When BaMgAgGe2 [I-4m2] is calculated with r²SCAN, the interband part of Im ε(ω) at a photon energy of 0.5 eV is 11, the interband part of Im ε(ω) at a photon energy of 0.75 eV is 14, the interband part of Im ε(ω) at a photon energy of 1 eV is 11, the interband part of Im ε(ω) at a photon energy of 1.25 eV is 11, the interband part of Im ε(ω) at a photon energy of 1.5 eV is 18 and the interband part of Im ε(ω) at a photon energy of 2 eV is 13.

When trigonal BiZnF6 [#163] is calculated with r²SCAN, the resistivity–mean free path product along the worst axis is 42.7 ×10⁻¹⁶ Ω m² and the current spin polarisation P is -9 %.

When CuAu-ordered CuInS2 is calculated with r2SCAN's bands fitted to HSE06's (with spin-orbit coupling), the band gap used in the calculation (HSE06 with spin-orbit coupling) is 1.19 eV.

When triclinic Na3H5Se4O16 [#2] is calculated with r²SCAN, the m_e* at 25° from [111] is 0.60 m_0, the effective electron mass at 14° to the a direction is 0.67 m_0 and the m_e* at 7° from [01−1] is 0.70 m_0.

When tetragonal MgPdPt4As [#123] is calculated with r²SCAN, the lightness (L*) is 84, the CIELAB red-green coordinate a* is -2, the CIE 1976 b* coordinate is 1 and the CIELAB chroma C* is 3.

When orthorhombic LaWC2 [#62] is calculated with r²SCAN, the real dielectric function ε_1(633 nm) is 4.4 and the ε″(633 nm) is 15.

When HfP2 [Pnma] is calculated with r2SCAN with spin–orbit coupling (remark: The undoped crystal's own electrons and holes change the coefficient by 10 μV/K or more up to 10²¹ per cm³ at 300 K, up to 10²¹ at 600 K and up to 10²¹ at 900 K, and the second set's often at heavier doping and lower temperature too. Those values, of which some even have their sign reversed, hang on the overlap, and on giving electrons and holes the same relaxation time. r2SCAN can close a real gap. HSE06 gives these bands no gap), the S_c (undoped, 300 K) is -9 μV K⁻¹, the S_c (undoped, 600 K) is -10 μV K⁻¹ and the S_c (undoped, 900 K) is -10 μV K⁻¹.

When monoclinic Tl3Cu4USe6 [#14] is calculated with r²SCAN, the distance to the convex hull is 0.0 meV atom⁻¹, the atomization energy per atom is 3.68 eV per atom, the mass density is 7.78 g/cm^3 and the ΔE_f with SOC is -0.627 eV per atom.

When monoclinic SrCaYRuO6 [#7] is calculated with r²SCAN, the hole effective mass at 11° from the normal to the ab plane is 11 m_0, the m_h at 11° to [100] is 19 m_0 and the m_h* (∥ b) is 22 m_0.

When monoclinic CsK3Au2Bi2 [#6] is calculated with GGA-PBEsol (remark: doubtful), the average ε_∞ is 9.070 and the n_∞ (orientational average) is 3.012.

When a disordered solid solution of (CuxAu1−x)2O (x = 0.75) [#224] is calculated with r²SCAN, the formation energy is -0.36 eV per atom.

We ran r²SCAN on triclinic Ba2Cu3MgF14 [#2] and found that its C24 is -2.5 GPa, its C25 is -0.9 GPa, its C26 is -6.4 GPa, its C34 is 4.3 GPa, its C35 is -4.8 GPa and its C36 is -6.3 GPa.

We ran r²SCAN on hexagonal Zr3Ti3Sn2Pb [#189] and found that its mass density is 7.536 g/cm^3, its mean nearest-neighbour distance is 2.851 Å, its a-axis lattice constant is 7.533 Å, its lattice parameter c is 3.864 Å and its avg. NN distance at the Pb site (9 neighbors) is 2.859 Å.

We ran r²SCAN on MnP-type PtGe and found that its ħω_p (intraband, unscreened) is 4.54 eV, its smallest eigenvalue of the unscreened plasma frequency tensor is 4.27 eV, its lowest plasmon excitation energy is 19.15 eV, its absorptance averaged over the solar spectrum in the opaque limit is 46 %, its T_vis of a 10 nm film is 21 % and its spectral extent of optical hyperbolicity is 0.00 eV.

We ran r2SCAN+rVV10 on orthorhombic ordered Hg0.5Zn0.5Te [#33] (T/K = 300) and found that its percentage ratio of third-order to harmonic forces under classical thermal sampling is 25, its four-phonon scattering as a percentage of all scattering of heat-carrying phonons is 27 and its coherences' conductivity κ_C as a percentage of total lattice thermal conductivity is 11.

We ran r²SCAN on the (11-1) surface of TiSnO4 [P2/c] (remark: on (11−1), nearest to O and Sn) and found that its energy barrier for H2 dissociation from the molecularly adsorbed state (r²SCAN) is 0.09 eV and its TS energy for H2 bond scission calculated with the r2SCAN meta-GGA is -0.08 eV.

We ran r²SCAN on orthorhombic Hf3Ni2Rh [#65] and found that its ω_p is 4.29 eV, its root-mean-square Fermi velocity is 4.17 ×10⁵ m/s, its electrical resistivity times electron MFP is 11.7 ×10⁻¹⁶ Ω m², its lowest Drude plasma frequency is 3.15 eV, its largest principal plasma frequency is 5.53 eV and its ρλ along the most favorable axis is 7.33 ×10⁻¹⁶ Ω m².

We ran r2SCAN+rVV10 on monoclinic Ca2Cd2Sb3 [#12] and found that its volume is 28.5 Å³/atom.

We ran r²SCAN on cubic BaIn2O4 [#227] and found that its distance to the convex hull is 65 meV atom⁻¹, its atomization energy per atom is 4.71 eV per atom and its mass density is 6.36 g/cm^3.

We ran LDA on rhombohedral KIrS2 [#166] and found that its volume is 23.1 Å³/atom.

We ran r2SCAN+rVV10 with HSE06 band edges on a film of P42/mnm MgTa2O6(101) on R-3c AlF3(01-12) and found that its valence-band offset (film minus the substrate) is 3.49 eV and its conduction-band offset (film minus the substrate) is -2.81 eV.

We ran Meep, on r2SCAN on tetragonal Mg2Ni2Sn [#127] and found that its contrast of the reticle's dense line/space pattern is 94.0 % and its best focus (BF) difference between two pitches on the photomask is 12.1 nm.

We ran r2SCAN+rVV10 on orthorhombic YAg5Te4 [#71] and found that its pressure coefficient of the band gap dE_g/dP is 4.9 meV/GPa, its calculated V(dE_g/dV) is -0.26 eV, its calculated volume deformation potential of the minimum direct band gap is -0.26 eV and its incompressibility K is 52.9 GPa.

We ran r2SCAN with spin–orbit coupling on free carriers (electrons) in monoclinic Hg3TeS2 [#9] (remark: The undoped crystal's own electrons and holes change the coefficient by 10 μV/K or more up to 10¹⁸ per cm³ at 300 K, up to 10¹⁹ at 600 K and up to 10¹⁹ at 900 K, and the second set's often at heavier doping and lower temperature too. Those values hang on the gap, and on giving electrons and holes the same relaxation time. r2SCAN usually makes a gap too narrow) and found that its absolute Seebeck coefficient S(T = 900 K) at doping level N = 1e+18 cm⁻³ is -55 μV K⁻¹, its absolute Seebeck coefficient S(T = 900 K) at doping level N = 1e+19 cm⁻³ is -72 μV K⁻¹ and its absolute Seebeck coefficient S(T = 900 K) at doping level N = 1e+20 cm⁻³ is -63 μV K⁻¹.